* YbBr3 (C2/m): r2SCAN+rVV10 shifted to the HSE06 gap computed energy difference ΔE (absorption onset minus band gap) 0.04 eV, direct absorption edge (α = 10 μm⁻¹) 2.58 eV, optical absorption coefficient for vertical transitions at a wavelength of 589 nm 0.00 per μm, ideal solar cell efficiency for a 0.5 μm thick absorber with direct absorption only 11.9 %
* Cs₃PbPu₂O₉ (Cm, #8): r2SCAN shifted to the HSE06 gap computed energy difference ΔE (absorption onset minus band gap) 0.15 eV, direct absorption edge (α = 10 μm⁻¹) 2.82 eV, optical absorption coefficient for vertical transitions at a wavelength of 589 nm 0.00 per μm, ideal solar cell efficiency for a 0.5 μm thick absorber with direct absorption only 13.1 %
* Ag₂Cr₂PS₆ (C2/m, #12): r2SCAN shifted to the HSE06 gap computed energy difference ΔE (absorption onset minus band gap) 0.15 eV, direct absorption edge (α = 10 μm⁻¹) 1.94 eV, optical absorption coefficient for vertical transitions at a wavelength of 589 nm 31 per μm, ideal solar cell efficiency for a 0.5 μm thick absorber with direct absorption only 25.8 %
* CsMo2O3(PO4)2 (P21/c): r2SCAN+U shifted to the HSE06 gap computed energy difference ΔE (absorption onset minus band gap) 0.51 eV, direct absorption edge (α = 10 μm⁻¹) 4.11 eV, optical absorption coefficient for vertical transitions at a wavelength of 589 nm 0.00 per μm, ideal solar cell efficiency for a 0.5 μm thick absorber with direct absorption only 4.1 %